DFT results

Hg$_4$SiS$_6$ in Cc, monoclinic; DFT-r2SCAN (remark: the crystal is unstable); reaction energy for loss of solid sulfur 0.44 eV per S atom